{"formula": "LiAuGe", "sg": "P63/mmc", "xc": "DFT-PBEsol", "shear modulus [GPa]": 25, "Young's modulus [GPa]": 67}
{"formula": "ScWO₄", "sg": "No. 65", "xc": "r²SCAN+U", "shear modulus [GPa]": 102, "Young's modulus [GPa]": 264}
{"formula": "MnNi4Al3", "sg": "R-3m", "xc": "DFT-r2SCAN", "shear modulus [GPa]": 61, "Young's modulus [GPa]": 163}
{"formula": "KNaZn₂As₂", "sg": "No. 164", "xc": "r²SCAN+rVV10", "shear modulus [GPa]": 28, "Young's modulus [GPa]": 69}
{"formula": "HfZrNb₂Sn₂", "sg": "No. 107", "xc": "DFT-r2SCAN", "shear modulus [GPa]": 44.2, "Young's modulus [GPa]": 119, "Poisson ratio": 0.35, "density [g/cm³]": 9.11, "hydrostatic bulk modulus [GPa]": 132, "universal anisotropy index": 5.2}
{"formula": "LaIrGe", "sg": "No. 109", "xc": "DFT-r2SCAN", "shear modulus [GPa]": 27.9, "Young's modulus [GPa]": 77.4, "Poisson ratio": 0.39, "density [g/cm³]": 9.85, "hydrostatic bulk modulus [GPa]": 112, "universal anisotropy index": 0.62}
{"formula": "Nb₂Ir", "sg": "No. 136", "xc": "r²SCAN+rVV10", "shear modulus [GPa]": 112, "Young's modulus [GPa]": 293}
{"formula": "Fe₄N", "sg": "No. 139", "xc": "DFT-PBEsol", "shear modulus [GPa]": 79, "Young's modulus [GPa]": 209, "measured": "Fe4N (γ', Pm-3m): Young's modulus = 159 GPa"}
{"formula": "chalcopyrite-ordered InGaAs₂", "xc": "r²SCAN+rVV10", "shear modulus [GPa]": 36.8, "Young's modulus [GPa]": 93.3, "Poisson ratio": 0.27, "density [g/cm³]": 5.52, "hydrostatic bulk modulus [GPa]": 66.9, "universal anisotropy index": 0.56}
{"formula": "YAg₈Al₄", "sg": "No. 139", "xc": "DFT-r2SCAN", "shear modulus [GPa]": 37, "Young's modulus [GPa]": 99}
{"formula": "CdZnO2", "sg": "I-42d", "xc": "DFT-r2SCAN", "shear modulus [GPa]": 26, "Young's modulus [GPa]": 73}
{"formula": "ZrIrAs", "sg": "Pnma", "xc": "DFT-r2SCAN", "shear modulus [GPa]": 89, "Young's modulus [GPa]": 233}
{"formula": "Bi₃Te₂Se", "sg": "No. 164", "xc": "r²SCAN+rVV10", "shear modulus [GPa]": 19, "Young's modulus [GPa]": 47}
{"formula": "Li₂Po", "sg": "No. 225", "xc": "r²SCAN+rVV10", "shear modulus [GPa]": 17.0, "Young's modulus [GPa]": 41.3, "Poisson ratio": 0.22, "density [g/cm³]": 4.98, "hydrostatic bulk modulus [GPa]": 24.3, "universal anisotropy index": 0.17}
{"formula": "MgTiPdPt", "sg": "No. 216", "xc": "DFT-r2SCAN", "shear modulus [GPa]": 38.7, "Young's modulus [GPa]": 107, "Poisson ratio": 0.39, "density [g/cm³]": 9.96, "hydrostatic bulk modulus [GPa]": 157, "universal anisotropy index": 4.0}
{"formula": "Ru₃Ga₂Al", "sg": "No. 65", "xc": "DFT-r2SCAN", "shear modulus [GPa]": 110, "Young's modulus [GPa]": 283, "Poisson ratio": 0.29, "density [g/cm³]": 9.70, "hydrostatic bulk modulus [GPa]": 226, "universal anisotropy index": 0.25}